Calculations on I4PdRbTl (space group Pmmm) with vdW-DF-cx yield a total magnetic moment of 0.00 μB per formula unit. With r2SCAN+SOC, we obtain for Mn2CSb (space group P63/mmc) (remark: another spin order may be lower) a total magnetic moment of 5.26 μB per formula unit.